DFT results

Q: What does PBEsol, quasi-harmonic to first order, at constant pressure, with the electrons' part, if any give for Lu3Au3Sb4 (space group I-43d)?
A: The molar heat capacity Cp at 300 K using the PBEsol functional is 250 J/(mol K).

Task: estimate the PBEsol, quasi-harmonic to first order, at constant pressure, with the electrons' part, if any result for inverse trirutile Cr₂TeO₆.
Answer: molar heat capacity Cp at 300 K using the PBEsol functional 164.7 J/(mol K)

Q: What does PBEsol, quasi-harmonic to first order, at constant pressure, with the electrons' part, if any give for FeCo7 (space group Fm-3m)?
A: The molar heat capacity Cp at 300 K using the PBEsol functional is 192.8 J/(mol K).

Task: estimate the PBEsol, quasi-harmonic to first order, at constant pressure, with the electrons' part, if any result for delafossite CuGaO₂ (space group No. 166).
Answer: molar heat capacity Cp at 300 K using the PBEsol functional 78.4 J/(mol K)

Q: What does PBEsol, quasi-harmonic to first order, at constant pressure, with the electrons' part, if any give for LaCuO₂ (space group No. 194)?
A: The molar heat capacity Cp at 300 K using the PBEsol functional is 84.4 J/(mol K).

Q: What does PBEsol, quasi-harmonic to first order, at constant pressure, with the electrons' part, if any give for CoNiSi₄ (space group No. 166)?
A: The molar heat capacity Cp at 300 K using the PBEsol functional is 129.0 J/(mol K).

Task: estimate the PBEsol, quasi-harmonic to first order, at constant pressure, with the electrons' part, if any result for Mg₆ZnBe₅Si₆O₂₄ (space group No. 1).
Answer: molar heat capacity Cp at 300 K using the PBEsol functional 668 J/(mol K)

Q: What does PBEsol, quasi-harmonic to first order, at constant pressure, with the electrons' part, if any give for Rb₂Ba₂Mg₇Ga₄F₂₄ (space group No. 227)?
A: The molar heat capacity Cp at 300 K using the PBEsol functional is 889 J/(mol K).

Task: estimate the PBEsol, quasi-harmonic to first order, at constant pressure, with the electrons' part, if any result for α-GeTe (space group No. 160).
Answer: molar heat capacity Cp at 300 K using the PBEsol functional 49.4 J/(mol K)
In experiments on it, the heat capacity is 51.2 J/(mol K) (rhombohedral, 300 K).

Q: What does PBEsol, quasi-harmonic to first order, at constant pressure, with the electrons' part, if any give for Y₃FeAl₃Si₂ (space group No. 189)?
A: The molar heat capacity Cp at 300 K using the PBEsol functional is 208.8 J/(mol K).

Task: estimate the PBEsol, quasi-harmonic to first order, at constant pressure, with the electrons' part, if any result for quaternary Heusler MnCoNiSn.
Answer: molar heat capacity Cp at 300 K using the PBEsol functional 97.6 J/(mol K)

Q: What does PBEsol, quasi-harmonic to first order, at constant pressure, with the electrons' part, if any give for Tb₄PtGa₁₂ (space group No. 229)?
A: The molar heat capacity Cp at 300 K using the PBEsol functional is 422 J/(mol K).